Mn3Hf2N4 [#8]; r2SCAN; density: 8.70 g/cm³; energy above competing phases: 52 meV/atom; cohesive energy: 5.76 eV/atom; states at Fermi level: 0.16 per eV per atom